Simulation summary

Q: What does r2SCAN+U+rVV10 give for Tl2CrCl6 (Fm-3m)?
A: The energy above hull is 81 meV/atom, the states at Fermi level is 0.39 per eV per atom, the unenhanced Sommerfeld coefficient is 8.37 mJ/(mol K²), the density is 5.21 g/cm³ and the formation energy with spin-orbit coupling is -1.119 eV/atom.

Q: What does r2SCAN give for Y2Ni2SiC (Immm)?
A: The energy above hull is 51 meV/atom, the cohesive energy is 5.58 eV/atom, the states at Fermi level is 0.76 per eV per atom, the unenhanced Sommerfeld coefficient is 10.74 mJ/(mol K²) and the density is 5.60 g/cm³.

Q: What does r2SCAN give for Hf6PtAl2 (P-62m)?
A: The energy above hull is 0.0 meV/atom, the cohesive energy is 6.19 eV/atom, the states at Fermi level is 0.70 per eV per atom, the unenhanced Sommerfeld coefficient is 14.76 mJ/(mol K²), the density is 12.09 g/cm³ and the formation energy with spin-orbit coupling is -0.525 eV/atom.

Q: What does PBEsol+DMFT give for Ta2Co (I4/mcm)?
A: The electronic heat capacity coefficient γ is 5.946 mJ/(mol K²).

Task: estimate the r2SCAN result for BaYIn (P4/nmm).
Answer: energy above hull 10 meV/atom, cohesive energy 3.33 eV/atom, states at Fermi level 0.23 per eV per atom, unenhanced Sommerfeld coefficient 1.65 mJ/(mol K²) and density 4.86 g/cm³

Task: estimate the PBEsol+DMFT result for Nb2C (P-3m1).
Answer: electronic heat capacity coefficient γ 3.039 mJ/(mol K²)
When NbC0.5 (alloy, orthorhombic) is measured, the Sommerfeld coefficient is 0.839 mJ/(mol K²).

Task: estimate the r2SCAN+rVV10 result for Sr6Bi3O (Cmc2_1).
Answer: energy above hull 147 meV/atom, cohesive energy 3.58 eV/atom, states at Fermi level 0.40 per eV per atom, unenhanced Sommerfeld coefficient 9.4 mJ/(mol K²), density 4.96 g/cm³ and formation energy with spin-orbit coupling -1.349 eV/atom

Q: What does r2SCAN give for La3Mg7Ge4 (C2/m)?
A: The energy above hull is 26 meV/atom, the cohesive energy is 3.34 eV/atom, the states at Fermi level is 0.30 per eV per atom, the unenhanced Sommerfeld coefficient is 10.1 mJ/(mol K²) and the density is 4.47 g/cm³.

Q: What does r2SCAN give for Ga4BiSb3 (P-43m)?
A: The mean linear thermal expansion coefficient at 300 K is 6.681 10⁻⁶/K, the mean Grüneisen parameter at 300 K is 0.758, the heat capacity at constant pressure at 300 K is 191.84 J/(mol K) and the entropy at 298.15 K is 316.88 J/(mol K).

Task: estimate the r2SCAN result for V2Ru3Pd3 (Pmmm).
Answer: energy above hull 113 meV/atom, cohesive energy 5.19 eV/atom, states at Fermi level 0.68 per eV per atom, unenhanced Sommerfeld coefficient 12.72 mJ/(mol K²) and density 10.92 g/cm³

Q: What does r2SCAN+U give for InCr2VO6 (R3)?
A: The isochoric heat capacity (50 K) is 15 J/(mol K), the isochoric heat capacity (100 K) is 57 J/(mol K), the isochoric heat capacity (200 K) is 140 J/(mol K), the isochoric heat capacity (298 K) is 185 J/(mol K), the isochoric heat capacity (600 K) is 230 J/(mol K) and the isochoric heat capacity (1000 K) is 242 J/(mol K).

Task: estimate the PBEsol+DMFT result for the (11-20) surface of V2S3 (R-3c) (5.6 Å film).
Answer: electronic heat capacity coefficient γ 19.335 mJ/(mol K²)

Task: estimate the r2SCAN, harmonic, at constant volume result for Sc6CN2 (C2/m) (element: Sc).
Answer: harmonic heat capacity at 298 K by r2SCAN 184.5 J/(mol K)

Q: What does r2SCAN give for Ti6VTe2 (P-62m)?
A: The energy above hull is 67 meV/atom, the cohesive energy is 4.48 eV/atom, the states at Fermi level is 0.59 per eV per atom, the unenhanced Sommerfeld coefficient is 12.60 mJ/(mol K²), the density is 6.08 g/cm³ and the formation energy with spin-orbit coupling is -0.324 eV/atom.

Task: estimate the PET-OMAD, anharmonic (SCPH), at 300 K, on a structure that the potential relaxed and DFT didn't result for Hf2(CN2)N2 (P-3m1) (temperature: 300).
Answer: volume at 300 K by SCPH in a learned potential 12.21 Å³ per atom and vibrational entropy at 300 K by SCPH in a learned potential 129.5 J/(mol K)

Task: estimate the r2SCAN+U result for TlNiTc2O8 (C2/m).
Answer: energy above hull 57 meV/atom, states at Fermi level 0.33 per eV per atom, unenhanced Sommerfeld coefficient 9.2 mJ/(mol K²), density 4.91 g/cm³ and formation energy with spin-orbit coupling -1.468 eV/atom